tetragonal LuCu2O4 (space group I4_1/a, No. 88), +2% strain along [001], no Poisson relaxation; PBEsol+DMFT; electronic heat capacity coefficient γ 20.048 mJ/(mol K²)
cubic ScZrF6 (space group Fm-3m, No. 225); r2SCAN; energy above hull 108 meV/atom; cohesive energy 5.79 eV/atom; states at Fermi level 0.40 per eV per atom; unenhanced Sommerfeld coefficient 7.60 mJ/(mol K²); density 2.96 g/cm³
In2Ga5Sn2 (space group C2/m); r2SCAN; energy above hull 108 meV/atom; cohesive energy 2.73 eV/atom; states at Fermi level 0.39 per eV per atom; unenhanced Sommerfeld coefficient 8.19 mJ/(mol K²); density 6.76 g/cm³; formation energy with spin-orbit coupling 0.110 eV/atom
Cu10Sn3:Zn,In (2 Zn_Cu per 20 Cu sites, 2 In_Sn per 6 Sn sites); r2SCAN; volume change on forming from the elements -8.16 %; heat of formation -0.0161 eV/atom; energy above competing phases 0.026 eV/atom
monoclinic TlPdNpTe3 (space group P2_1/m, No. 11); r²SCAN+rVV10; energy above hull 96 meV/atom; cohesive energy 3.92 eV/atom; states at Fermi level 0.40 per eV per atom; unenhanced Sommerfeld coefficient 5.70 mJ/(mol K²); density 8.03 g/cm³; formation energy with spin-orbit coupling -0.665 eV/atom
Ba2MgReN4 (space group P21/m); r2SCAN; vibrational entropy (50 K) 20.8 J/(mol K); vibrational entropy (100 K) 64.0 J/(mol K); vibrational entropy (200 K) 141.6 J/(mol K); vibrational entropy (298 K) 201.6 J/(mol K); vibrational entropy (600 K) 324.8 J/(mol K); vibrational entropy (1000 K) 422.4 J/(mol K)
MgIn4Ga (space group Pmmm); r2SCAN; cohesive energy 2.38 eV/atom; states at Fermi level 0.38 per eV per atom; unenhanced Sommerfeld coefficient 5.28 mJ/(mol K²); density 6.39 g/cm³
Zr3Pd4Si4 (space group Immm); r2SCAN; energy above hull 9 meV/atom; cohesive energy 5.68 eV/atom; states at Fermi level 0.18 per eV per atom; unenhanced Sommerfeld coefficient 4.6 mJ/(mol K²); density 7.59 g/cm³
tetragonal La5Si3O (space group I4/mcm, No. 140); r2SCAN; energy above hull 18 meV/atom; cohesive energy 5.31 eV/atom; states at Fermi level 0.68 per eV per atom; unenhanced Sommerfeld coefficient 14.49 mJ/(mol K²); density 5.61 g/cm³
PdAuBi6 (space group R-3); r²SCAN+rVV10; energy above hull 64 meV/atom; cohesive energy 2.97 eV/atom; states at Fermi level 0.43 per eV per atom; unenhanced Sommerfeld coefficient 8.08 mJ/(mol K²); density 11.64 g/cm³
monoclinic HfTiNi2 (space group P2_1/m, No. 11); r2SCAN; energy above hull 1 meV/atom; cohesive energy 5.54 eV/atom; states at Fermi level 0.61 per eV per atom; unenhanced Sommerfeld coefficient 5.80 mJ/(mol K²); density 9.67 g/cm³; formation energy with spin-orbit coupling -0.454 eV/atom
orthorhombic Cu2Se3 (space group Fdd2, No. 43); r2SCAN; energy above hull 99 meV/atom; cohesive energy 3.14 eV/atom; states at Fermi level 0.35 per eV per atom; unenhanced Sommerfeld coefficient 4.10 mJ/(mol K²); density 5.71 g/cm³
Cu2Si2AsP3 (space group C2); r2SCAN; vibrational entropy (50 K) 18.4 J/(mol K); vibrational entropy (100 K) 60.8 J/(mol K); vibrational entropy (200 K) 143.2 J/(mol K); vibrational entropy (298 K) 207.2 J/(mol K); vibrational entropy (600 K) 336.0 J/(mol K); vibrational entropy (1000 K) 436.0 J/(mol K)
orthorhombic YNi5Zn7 (space group Imm2, No. 44); r²SCAN+DMFT at 600 K with a fixed double counting; magnetic ions' share of the states at the poorer edge of the gap by DMFT, taken as 0 if there is no gap or a wide band sets it 0.00 %; electronic heat capacity coefficient by DMFT 16.5 mJ/(mol K²)
orthorhombic FeCoB2 (space group Pmmn, No. 59); r²SCAN, quasi-harmonic to first order, at constant pressure, with the electrons' part, if any; heat capacity at constant pressure at 300 K by r2SCAN 74.0 J/(mol K)
tetragonal MgZr2Ir3 (space group P4/mmm, No. 123); r2SCAN; energy above hull 84 meV/atom; cohesive energy 6.54 eV/atom; states at Fermi level 0.52 per eV per atom; unenhanced Sommerfeld coefficient 7.32 mJ/(mol K²); density 12.81 g/cm³; formation energy with spin-orbit coupling -0.782 eV/atom